Pd<sub>2</sub>Ba<sub>2</sub>Sb (space group C2/c) by r2SCAN+rVV10 => reflectance (λ = 450 nm) 41 %, reflectance (λ = 550 nm) 41 %, reflectance (λ = 633 nm) 44 %, reflectance (λ = 650 nm) 44 %
Cu<sub>3</sub>NiSc<sub>4</sub> (space group P4/mmm) by r2SCAN => calculated bandgap 0.00 eV
RuWV<sub>4</sub> (space group P4/mmm) by AM05 => calculated bandgap 0.00 eV
K2TeSe (space group Pnma) by r2SCAN+rVV10 => mean Bader atomic volume of potassium 22.7 Å3, mean Bader atomic volume of tellurium 50.9 Å3, mean Bader atomic volume of selenium 38.8 Å3